Simulation summary

Co₄Fe₅Ge₃O₁₆ in No. 8 was studied in r2SCAN+U, where its crystallographic density Dx equals 5.54 g/cc.
As measured, TiCl2 (P-3m1) has a density of 3.13 g/cm³ (298 K, printed as relative density). 1T-TiCl₂ was studied in r2SCAN+rVV10, where its crystallographic density Dx equals 3.03 g/cc and its atomization energy per atom equals 4.38 eV/atom.